We ran r²SCAN+rVV10 on SrHgSiS$_{4}$ [Ama2] and found that its conduction-band effective mass is 1.40 m0.
We ran r²SCAN+rVV10 on C$_{11}$H$_{15}$N$_{5}$S [P$\bar{1}$] and found that its conduction-band effective mass is 3.10 m0.
When Zr$_{6}$Al$_{2}$GaC$_{3}$ [C2/m] (-3% (001) biaxial strain) is calculated with PET-OMAD-S (machine-learned potential), the mean atomic volume is 16.0 Å^3/atom.
When interstitial Be in Ti3MoC3 [Cmcm] is calculated with r2SCAN, the interstitial beryllium binding energy is -1.40 eV, the relaxation volume of one Be interstitial is 7.7 Å3 and the change in total magnetic moment of the cell on adding one Be atom is 0.00 Bohr magnetons.
When a (11$\bar{2}$0)-oriented SrCoNi$_{2}$ surface [R$\bar{3}$m] (4.0 Å slab) is calculated with mBEEF (remark: doubtful: it includes the strain energy of another functional's geometry), the surface energy σ is 1.29 J m⁻².
We ran r²SCAN+rVV10 on Y$_{2}$Se$_{2}$S [Immm] and found that its C$_{11}$ is 123 GPa, its C$_{12}$ is 19.8 GPa, its C$_{13}$ is 23.3 GPa, its C$_{22}$ is 158 GPa, its C$_{23}$ is 27.4 GPa and its C$_{33}$ is 63.0 GPa.
When Ti2VGaC [P4/mmm, #123] is calculated with r2SCAN, the λ$_{dip}$ (reflectance) is 600 nm and the reflectance R(λ$_{dip}$) is 47 %.
We ran r²SCAN+rVV10 on K$_{3}$Pb$_{2}$Cl$_{8}$ [P$\bar{1}$] and found that its bulk modulus B$_{0}$ is 9 GPa.
We ran r²SCAN+rVV10 on La$_{4}$GaTe$_{3}$ [P2/c] and found that its La 5d partial density of states at the Fermi level per eV per La atom is 0.52, its La 4f partial density of states at the Fermi level per eV per La atom is 0.081, its Ga 4s partial density of states at the Fermi level per eV per Ga atom is 0.002, its Ga 4p partial density of states at the Fermi level per eV per Ga atom is 0.32, its Te 5s partial density of states at the Fermi level per eV per Te atom is 0.002 and its Te 5p partial density of states at the Fermi level per eV per Te atom is 0.057.
When electrons in CdBr2 [P63mc] is calculated with HSE06 + SOC, the thermopower at 900 K for a doping level of 1e+18 cm⁻³ is -475 uV/K, the thermopower at 900 K for a doping level of 1e+19 cm⁻³ is -281 uV/K and the thermopower at 900 K for a doping level of 1e+20 cm⁻³ is -114 uV/K.
When CsRbK$_{2}$Au$_{2}$Sb$_{2}$ [Pm] is calculated with r²SCAN-L (remark: doubtful: it includes the strain energy of another functional's geometry), the alloy formation enthalpy from the Ama2 parent compounds RbKAuSb and CsKAuSb is 0.953 meV per atom.
When ZnBeS$_{2}$ [Pmn2$_{1}$] (at a temperature of 600 K) is calculated with r2SCAN, the κ$_{L}$,a is 10 W m-1 K-1, the κ$_{ph}$ ∥ b is 7.6 W m-1 K-1 and the c-axis lattice thermal conductivity is 7.9 W m-1 K-1.
When Ca$_{4}$RhPd [C2/c] is calculated with r2SCAN, the λ$_{dip}$ (reflectance) is 410 nm and the reflectance R(λ$_{dip}$) is 39 %.
We ran r²SCAN+U on a (102)-oriented BaYFe$_{2}$O$_{5}$ surface [P4/mmm] (half a plane of O termination above O and O, from the bulk band edges) and found that its E$_{vac}$ − E$_{CBM}$ is 3.09 eV.
When Sr$_{2}$MgPd$_{3}$Ga$_{4}$ [P$\bar{4}$m2] is calculated with r2SCAN, the average Bader volume per Sr atom is 18.9 Å3, the average Bader volume per Mg atom is 7.4 Å3, the average Bader volume per Pd atom is 25.5 Å3 and the average Bader volume per Ga atom is 21.4 Å3.
When YCuSnS3 [Pnma, #62] is calculated with r2SCAN, the per-atom electron population of the occupied Y(4d) states is 1.8, the per-atom electron population of the occupied Cu(3d) states is 9.7, the band center ε_3d − E$_{VBM}$ of occupied Cu states is -2.04 eV, the per-atom electron population of the occupied Sn(5s) states is 1.9, the band center ε_5s − E$_{VBM}$ of occupied Sn states is -5.60 eV and the per-atom electron population of the occupied Sn(5p) states is 1.6.
When Ca$_{3}$Ag$_{2}$Al$_{9}$ [Immm] is calculated with r2SCAN, the bulk modulus B$_{0}$ is 67 GPa.
We ran r²SCAN+rVV10 on Fm-3m BaO(100) on R-3m Ba3As2O8(01-12) and found that its interfacial work of separation is 0.586 J m⁻², its shortest nearest-neighbor distance across the interface is 2.50 Å and its interface dipole potential is -0.330 eV.
We ran PBEsol on Ni3RhGa4 [P4/mmm] and found that its bulk modulus B$_{0}$ is 185 GPa.
When MgMnS$_{2}$ [R3m] is calculated with r²SCAN and HSE06, the optical permittivity ε$_{opt}$ is 4.30, the phonon contribution to the static permittivity is 2.57, the refraction index is 2.07, the optical birefringence is 0.025, the R (below E$_{g}$) is 0.122 and the high-frequency polarizability α$_{∞}$ is 11.1 Å³ per formula unit.
When Ca$_{4}$MgTe$_{5}$ [R$\bar{3}$m] is calculated with r²SCAN+rVV10, the electron DOS mass m$_{de}$ is 1.0 m0, the N$_{C}$ (300 K) is 2.6e+19 cm^-3, the spacing of the two lowest CBs is 0.43 eV, the m$_{h}$* is 0.64 m0, the hole DOS effective mass is 0.70 m0 and the 300 K effective density of valence-band states N$_{V}$ is 1.5e+19 cm^-3.
We ran HSE06 on a C dopant on an O site in α-B$_{6}$O (remark: further charges may be stable) and found that its charge-state transition level (0/−) referenced to the VBM is 2.13 eV and its charge-state transition level (0/−) under the CBM is 0.68 eV.
We ran LDA on C$_{4}$H$_{8}$N$_{10}$O$_{8}$ [P$\bar{1}$] (at 6 gigapascals) and found that its calculated energy gap is 2.19 eV.
When La$_{2}$Au$_{3}$ZnSn$_{4}$ [P$\bar{4}$m2] is calculated with r2SCAN, the per-atom electron population of the occupied Zn(3d) states is 10, the Zn 3d-band center vs. E$_{F}$ (occupied states) is -7.79 eV, the per-atom electron population of the occupied Sn(5s) states is 1.5, the Sn 5s-band center vs. E$_{F}$ (occupied states) is -7.75 eV, the per-atom electron population of the occupied Sn(5p) states is 3.0 and the Sn 5p-band center vs. E$_{F}$ (occupied states) is -3.31 eV.
We ran PBEsol on FeCo$_{4}$ZnGa$_{2}$ [P4/mmm] and found that its density of electronic states g(E) within roughly 0.4 eV on either side of the Fermi level is 0.651 states/eV per atom, its spin polarization near E$_{F}$ is -7.15 %, its maximum local spin moment is 2.694 Bohr magnetons, its magnetocrystalline anisotropy energy (positive for an easy axis) is 0.009 meV per atom, its magnetocrystalline anisotropy energy per unit volume (positive values favor an easy axis) is 0.130 MJ/m³ and its orbital moment of the most magnetic element is 0.051 Bohr magnetons.
When free holes in wurtz-stannite Ag$_{2}$CdSnS$_{4}$ is calculated with r²SCAN + SOC (remark: The undoped crystal's own electrons and holes change the coefficient by 10 μV/K or more up to 10¹⁹ per cm³ at 900 K, and the second set's often at heavier doping and lower temperature too. Those values hang on the gap, and on giving electrons and holes the same relaxation time. r2SCAN usually makes a gap too narrow. HSE06 gives these bands a gap of 1.41 eV), the maximum power factor divided by relaxation time at 300 K is 6.3 ×10¹⁰ W/(m K² s), the maximum power factor divided by relaxation time at 600 K is 23 ×10¹⁰ W/(m K² s) and the maximum power factor divided by relaxation time at 900 K is 37 ×10¹⁰ W/(m K² s).
When MgPdAgSn [F$\bar{4}$3m] is calculated with r2SCAN, the shear modulus is 26.9 GPa, the elastic modulus (E) is 74.0 GPa, the Poisson ratio is 0.38, the calculated density is 8.32 g/cc, the bulk modulus of elasticity is 99.4 GPa and the A^U is 6.0.
We ran r2SCAN on Zn$_{2}$Ge$_{3}$O$_{8}$ [Cmc2$_{1}$] and found that its bulk modulus B$_{0}$ is 186 GPa.
We ran r²SCAN+SOC on RbKPtF$_{6}$ [P312] and found that its mean atomic volume is 20.3 Å^3/atom.
When PbPt$_{2}$O$_{6}$ [P$\bar{3}$1m] (temperature: 300, grain: 50) is calculated with Boltzmann equation in PET-MAD, on a structure that the potential relaxed and DFT didn't, the mean phonon thermal conductivity κ$_{ph}$ at 300 K and 50 nm grain size from the Boltzmann transport equation with a machine-learned interatomic potential is 5.09 W m-1 K-1.
When W$_{3}$MoS$_{8}$ [P$\bar{6}$m2] (at a temperature of 300 K) is calculated with r²SCAN+rVV10, the lattice thermal conductivity is 120 W m-1 K-1, the isotope-pure lattice thermal conductivity (LTC) is 160 W m-1 K-1, the phonon thermal conductivity for a grain size of 100 nm is 30 W m-1 K-1, the thermal diffusivity due to phonons is 64 mm²/s, the constant-volume heat capacity is 1.93 MJ/(m³ K) and the specific-heat-weighted anharmonic phonon linewidth in percent of frequency is 0.14.
We ran r2SCAN on Cs$_{3}$AuBr$_{2}$ [I4/mmm] (lattice parameters set to Cs$_{3}$AuI$_{2}$ values) and found that its lowest Γ-point phonon frequency excluding acoustic modes (imaginary reported as negative) is 20.40 cm^-1.